First-principles data

## GaTi3 in Fm-3m
PET-OMat-S (machine-learned potential) results
cell volume (Z = 4): 263.2 Å³